First-principles data

Calculations on the orthorhombic ordered Ni₂Ge₀.₅Si₀.₅ (1 0 0) surface [Pmn2₁, no. 31] (5.6 Å film) with EV93 yield a workfunction of 4.32 eV.

Calculations on the tetragonal Ce₂Pd₂Cd (2 0 1) surface [P4/mbm, no. 127] (half a plane of Cd termination above Ce) with r2SCAN yield a workfunction of 2.91 eV.